DFT results

compound & symmetry & system & functional & remark & result & measured \\
\hline
Rb3Sb2Br9 & P-3m1 & on the r2SCAN+rVV10 structure & LC-ωPBE & - & computed band gap 6.35 eV & optical gap = 2.48 eV \\
Cd₂SeS & #115 & free holes & HSE06 + spin-orbit coupling & - & Seebeck coefficient at 900 K (doping 1e+18 per cm³) 700 μV/K; Seebeck coefficient at 900 K (doping 1e+19 per cm³) 502 μV/K; Seebeck coefficient at 900 K (doping 1e+20 per cm³) 310 μV/K; Seebeck coefficient at 900 K (doping 1e+21 per cm³) 150 μV/K & - \\
MgCaCs₂As₂ & #72 & - & r2SCAN+rVV10 & - & electron density of states mass 0.59 m_e; effective density of conduction states at 300 K 1.1e+19 per cm³; distance to the next conduction band 0.25 eV; hole mass 1.9 m_e; hole density of states mass 5.4 m_e; effective density of valence states at 300 K 3.2e+20 per cm³ & - \\
Zn₂HgSSe₂ & #8 & - & DFT-r2SCAN & - & formation energy -0.67 eV per atom & - \\
amorphous sodium-silicon-oxygen (22.2 at.% Na, 22.2 at.% Si and 55.6 at.% O) & - & vanadium on the silicon site & DFT-HSE06 & this method failed its lab check; a learned potential made the glass; HSE06 spreads holes too much in silica; often metastable & standard deviation over sites of the transition level above valence band (-1/-2) 0.56 eV & - \\
Pt₈LaCaB₂ & #191 & - & DFT-r2SCAN & - & reflectance (450 nm) 49 %; reflectance (550 nm) 55 %; reflectance (633 nm) 59 %; reflectance (650 nm) 58 % & - \\
manganese(II) orthogermanate (Mn₂GeO₄) & #122 & - & DFT-r2SCAN & - & formation energy -1.90 eV per atom & - \\
hP16-tungsten triboride & - & oxygen on the boron site, 1/36 substitution & DFT-r2SCAN & - & density of states within about 0.4 eV of the Fermi level 0.130 states/eV per atom & - \\
Hg₂GeO₄ & #70 & at T = 600 K & r2SCAN+rVV10 & - & lattice thermal conductivity (a) 1.3 W/(m K); lattice thermal conductivity (b) 0.81 W/(m K); lattice thermal conductivity (c) 2.6 W/(m K) & - \\
InZrSc₂B & #123 & - & DFT-r2SCAN & - & colour CIELAB (L*) 74; colour CIELAB (a*) -2; colour CIELAB (b*) -4; colour CIELAB (C*) 5 & - \\
C16H20Cu2MgN2O22 & P-1 & - & DFT-HSE06 & - & computed least direct gap 3.62 eV & - \\
C8H12ClNO2 & Cc & - & r2SCAN+rVV10 & - & electrons per atom (filled shells, C 2p) 2.8; band centre from the valence band top (filled shells, C 2p) -4.24 eV; electrons per atom (filled shells, H 1s) 0.6; band centre from the valence band top (filled shells, H 1s) -5.45 eV; electrons per atom (filled shells, O 2p) 4.8; band centre from the valence band top (filled shells, O 2p) -3.33 eV & - \\